{"formula": "Mo₃W₂S₃Se₇", "sg": "Cm, #8", "xc": "PET-OMAD-S+D3(BJ) (machine-learned potential)", "volume of the unit cell (30 atoms) [Å³]": 539.8}
{"formula": "CuY₂O₂", "sg": "I4/mmm, #139", "xc": "r2SCAN", "volume of the unit cell [Å³]": 176.3, "number of atoms in the cell": 10}
{"formula": "TaSn₂Al₃Ca₃O₁₄", "sg": "P321, #150", "xc": "PBEsol", "volume of the unit cell (Z = 1) [Å³]": 291.6, "volume per atom [Å³]": 12.68}
{"formula": "1T-HfSe₂", "sg": "P-3m1, #164", "xc": "rev-vdW-DF2", "volume of the unit cell [Å³]": 75.75, "number of atoms in the cell": 3}
{"formula": "galena (PbS)", "xc": "PBE", "volume of the unit cell [Å³]": 216.3, "number of formula units Z": 4}
{"formula": "Ag7Ga", "sg": "P4/mmm", "xc": "r2SCAN", "volume of the unit cell [Å³]": 136.8, "number of formula units Z": 1}
{"formula": "V₄AlS₈", "sg": "F-43m, #216", "xc": "r²SCAN+D4", "volume of the unit cell (Z = 4) [Å³]": 900.6}
{"formula": "chalcopyrite-type ZnGeP₂", "xc": "PBEsol", "volume of the unit cell [Å³]": 315.1, "number of formula units Z": 4}
{"formula": "Ni₃Ru₂Co₂", "sg": "R3m, #160", "xc": "PBEsol", "volume of the unit cell (hexagonal axes) [Å³]": 240.7, "number of formula units Z": 3}
{"formula": "ScB₅N₆", "sg": "P-62m, #189", "xc": "PET-OMAD-S+D3(BJ) (machine-learned potential)", "volume of the unit cell (12 atoms) [Å³]": 109.8, "volume per atom [Å³]": 9.150}
{"formula": "GeO₂", "sg": "I4₁/amd, #141", "xc": "r2SCAN", "volume of the unit cell [Å³]": 124.6, "number of formula units Z": 4}
{"formula": "LuNaSe₂", "sg": "R-3m, #166", "xc": "r²SCAN+rVV10", "volume of the unit cell (hexagonal axes, Z = 3) [Å³]": 289.7, "volume per atom [Å³]": 24.14}
{"formula": "RuNiAl2", "sg": "P4/mmm", "xc": "PET-OMat-S (machine-learned potential)", "volume of the unit cell (4 atoms) [Å³]": 51.12}
{"formula": "In₂CdPd₉", "sg": "P-3m1, #164", "xc": "PET-MAD-S 1.6 (machine-learned potential)", "volume of the unit cell (12 atoms) [Å³]": 191.4, "volume per atom [Å³]": 15.95}
{"formula": "AgCu₅", "sg": "P2/m, #10", "xc": "N12", "volume of the unit cell [Å³]": 75.48, "number of formula units Z": 1, "volume per atom [Å³]": 12.58}
{"formula": "Au₂Se", "sg": "Pn-3m, #224", "xc": "PET-OMAD-S (machine-learned potential)", "volume of the unit cell [Å³]": 166.1, "number of atoms in the cell": 6}
{"formula": "Pb₅SnSeTe₃S₂", "sg": "Pm, #6", "xc": "r2SCAN", "volume of the unit cell [Å³]": 387.6, "number of atoms in the cell": 12, "volume per atom [Å³]": 32.30}
{"formula": "ZrHf₃MgCa₃O₁₂", "sg": "P4₁, #76", "xc": "r2SCAN", "volume of the unit cell [Å³]": 997.6, "number of formula units Z": 4}
{"formula": "Cu3SbSe4", "sg": "Fmm2", "xc": "PET-OMat-S (machine-learned potential)", "volume of the unit cell (32 atoms) [Å³]": 744.9}
{"formula": "matlockite-type SmOCl", "xc": "PBE", "volume of the unit cell [Å³]": 109.3, "number of formula units Z": 2}
{"formula": "Sb2S3", "sg": "R-3m", "xc": "r²SCAN+rVV10", "volume of the unit cell (hexagonal axes) [Å³]": 364.5, "number of atoms in the cell": 15}
{"formula": "RbC₈", "sg": "Fddd, #70", "xc": "r2SCAN", "volume of the unit cell [Å³]": 961.2, "number of atoms in the cell": 72, "volume per atom [Å³]": 13.35}
{"formula": "orthorhombic YFeO3", "sg": "Pnma", "xc": "B3LYP", "volume of the unit cell (Z = 4) [Å³]": 230.2}
{"formula": "anti-CdCl2-type Y₂C", "xc": "PBEsol", "volume of the unit cell (hexagonal axes) [Å³]": 199.6, "number of atoms in the cell": 9}